Task: estimate the r²SCAN result for GdRhAsO (#129).
Answer: E_form -2.10 eV atom⁻¹

Q: What does r²SCAN give for Sc4Co2Ag (R-3m)?
A: The E_form is -0.12 eV atom⁻¹.

Q: What does DFT-LDA give for a freestanding sheet of CaMgSbI (remark: doubtful: it includes the strain energy of another functional's geometry)?
A: The E_form is -1.20 eV atom⁻¹.

Q: What does vdW-DF-cx give for Cu₂HgGeSe₃Te (#8) (remark: doubtful: it includes the strain energy of another functional's geometry)?
A: The E_form is -0.12 eV atom⁻¹.

Task: estimate the r²SCAN+rVV10 result for BaAl₂Te₄ (#125).
Answer: E_form -1.06 eV atom⁻¹

Q: What does MS2 give for ScMnNiPt (#216)?
A: The E_form is -0.57 eV atom⁻¹.

Task: estimate the BEEF-vdW result for Fe₂Ga₂Se₅ (#164) (remark: not the ground state).
Answer: E_form -0.30 eV atom⁻¹

Q: What does vdW-DF3-opt2 give for Bi2ZnB2O7 (Pba2)?
A: The E_form is -1.94 eV atom⁻¹.

Q: What does GGA-PBEsol give for In₂Sc₃AlN₆ (#6)?
A: The E_form is -1.14 eV atom⁻¹.

Task: estimate the BLYP result for filled skutterudite CeFe₄P₁₂ (#204).
Answer: E_form -0.48 eV atom⁻¹

Task: estimate the r²SCAN+rVV10 result for Au2SnBi (Pmmn).
Answer: E_form -0.07 eV atom⁻¹

Q: What does r²SCAN+rVV10 give for K2ZrCl4F2 (C2/m)?
A: The E_form is -2.76 eV atom⁻¹.